compound, space group, system, theory, result
NbWCN, "Pm, no. 6", -, PBEsol+DMFT, electronic specific heat coefficient 1.136 mJ/(mol K²)
Ca4Au, "Pm-3m, no. 221", -, r²SCAN, energy above the ground-state hull 62 meV atom⁻¹; energy of cohesion 2.69 eV/atom; N(E_F) 0.61 per eV per atom; Sommerfeld constant without mass enhancement 7.15 mJ/(mol K²); volumetric mass density 3.05 g/cm3; DFT+SOC formation energy -0.349 eV/atom
Ba5Nb4O15, "P-3m1, no. 164", -, "r²SCAN, harmonic, at constant volume", C_V(298 K) from r2SCAN harmonic phonons 485 J/(mol K)
GdThB8, "Cmmm, no. 65", -, r²SCAN, energy above the ground-state hull 2 meV atom⁻¹; energy of cohesion 6.60 eV/atom; N(E_F) 0.16 per eV per atom; Sommerfeld constant without mass enhancement 3.8 mJ/(mol K²); volumetric mass density 7.46 g/cm3; DFT+SOC formation energy -0.644 eV/atom
Ca3Y3MgSe8, R-3m, -, r²SCAN+rVV10, energy above the ground-state hull 31 meV atom⁻¹; energy of cohesion 4.99 eV/atom; N(E_F) 0.20 per eV per atom; Sommerfeld constant without mass enhancement 7.2 mJ/(mol K²); volumetric mass density 4.49 g/cm3
NbRh2Al3, "P4/mmm, no. 123", -2% (001) biaxial strain, PBEsol+DMFT, electronic specific heat coefficient 6.210 mJ/(mol K²)
Ba3PdGa3, Cmcm, -, r²SCAN, energy above the ground-state hull 92 meV atom⁻¹; energy of cohesion 3.16 eV/atom; N(E_F) 0.65 per eV per atom; Sommerfeld constant without mass enhancement 10.78 mJ/(mol K²); volumetric mass density 5.80 g/cm3
Ba5In2Al3Sn, "P-6m2, no. 187", -, r²SCAN, energy above the ground-state hull 0.0 meV atom⁻¹; energy of cohesion 3.17 eV/atom; N(E_F) 0.36 per eV per atom; Sommerfeld constant without mass enhancement 9.3 mJ/(mol K²); volumetric mass density 4.97 g/cm3; DFT+SOC formation energy -0.537 eV/atom
VRhZn, "P4/nmm, no. 129", -, r²SCAN, energy above the ground-state hull 6 meV atom⁻¹; energy of cohesion 4.28 eV/atom; N(E_F) 0.47 per eV per atom; Sommerfeld constant without mass enhancement 3.33 mJ/(mol K²); volumetric mass density 9.06 g/cm3
CoAl2, I4/mmm, -, r²SCAN, energy above the ground-state hull 49 meV atom⁻¹; energy of cohesion 4.36 eV/atom; N(E_F) 0.20 per eV per atom; Sommerfeld constant without mass enhancement 1.41 mJ/(mol K²); volumetric mass density 4.88 g/cm3
Ti4N2AsSb, P-6m2, -, PBEsol+DMFT, electronic specific heat coefficient 12.824 mJ/(mol K²)
γ-TiAl, "P4/mmm, no. 123", -, PBEsol+DMFT, electronic specific heat coefficient 5.782 mJ/(mol K²)